DFT results

Q: What does DFT (r2SCAN) give for Zr3In (I4/mmm)?
A: The ρλ along the worst axis is 33.3 ×10⁻¹⁶ Ω m².

Q: What does RPBE give for chalcopyrite AgGaSe2?
A: The formation energy is -0.44 eV atom⁻¹.
Experimentally, it has a formation enthalpy of -239.4 kJ/mol (298 K, EMF).

Q: What does HISS give for D1a MoNi4 (-3% (001) biaxial strain)?
A: The DOS within ~0.2 eV of E_F is 0.592 states/eV per atom, the ΔE vs. the undeformed cell is 18.13 meV/atom and the mean in-plane stress (negative in compression) is -9.142 GPa.

Q: What does r²SCAN+rVV10 give for K2Pu2SnS6 (C2/m)?
A: The unsigned on-site spin magnetic moment (Pu, w/ SOC) is 4.52 Bohr magnetons and the total m_s (with SOC) is 9.71 μB per formula unit.

Task: estimate the DFT (r2SCAN) result for Pd6Au3In (P21/m).
Answer: computed bandgap energy 0.00 eV

Task: estimate the hybrid DFT (HSE06) result for Li2Ta4O11 (R-3c).
Answer: electronic contribution to the dielectric constant 4.33, refractive index (RI) 2.08, birefringence 0.037, reflectance in the transparent region below the gap 0.123 and electronic part of the polarisability (α_el) 25.6 Å³ per formula unit

Q: What does PBEsol+DMFT give for Rb2CoF4 (I4/mmm)?
A: The maximum PM-phase persistent d-shell moment is 2.931 Bohr magnetons and the maximum instantaneous local moment of a d shell is 2.942 Bohr magnetons.

Q: What does DFT (r2SCAN) give for Ba3Sr2Ca4Mg3Si6O24 (P3)?
A: The G-modulus is 66.4 GPa, the Young's modulus E is 166 GPa, the negative ratio of transverse to axial strain is 0.25, the calculated density is 4.29 g/cm³, the modulus of hydrostatic compression is 112 GPa and the universal anisotropy is 0.24.